We ran r2SCAN on the (012) face of W2Si in No. 70 and found that its work function is 4.53 eV.
When a neutral V(Te) center (6-fold site) in a sheet of ScTe3 (32-atom cell) is calculated with r2SCAN (remark: doubtful), the work function is 4.89 eV.
We ran r2SCAN on the (100) face of Co2CaSiP in No. 107 (7.6 Å film) and found that its work function is 4.19 eV.
When the (100) face of Ti4As3 in No. 220 is calculated with r2SCAN, the work function is 4.17 eV.
When the (10-12) face of TlGd2 in No. 194 is calculated with r2SCAN, the work function is 3.34 eV.
When the (01-12) face of 51R-carborundum (top layer C (out of Si3C3), then SiC (out of Si5C5), Si2C2 (out of Si3C3), a half-occupied layer of Si2C2 and Si2C2) is calculated with r2SCAN, the work function is 4.91 eV. As measured, SiC (phase not stated) has a work function of 3.5 eV (effective Richardson value, thermionic emission).
We ran r2SCAN+rVV10 on the (110) face of Cu5Rh in No. 123 (3.7 Å film) and found that its work function is 4.86 eV.
We ran SCAN+rVV10 on a (001) film of SrGe (strontium monogermanide) (about 10 Å thick, with Ba for the outermost Sr) and found that its work function is 2.58 eV.
We ran r2SCAN on the (210) face of Al4CuNi in No. 123 (no spin) and found that its work function is 4.30 eV.
When the (100) face of ScSmSi in No. 139 (8.5 Å film) is calculated with PBEsol, the work function is 2.92 eV.
When the (201) surface of BaPd4Al2Si2 in P4/mmm is calculated with r2SCAN, the work function is 3.59 eV.
We ran PBEsol on the (110) surface of Nb2VAu in P4/mmm (9.1 Å film) and found that its work function is 4.47 eV.
When the (001) face of Pt3RhY4 in No. 25 (top layer Y, then Pt and Pt) is calculated with r2SCAN, the work function is 2.96 eV.
We ran r2SCAN on the (001) face of MnZrSi2 in No. 71 (top layer ZrSi2, then 2 Zr) and found that its work function is 4.12 eV.
We ran r2SCAN on the (110) face of RuLu in No. 221 and found that its work function is 3.96 eV.
When the (001) face of ZnIr6Ti5 in No. 71 (18.5 Å film) is calculated with r2SCAN, the work function is 4.62 eV.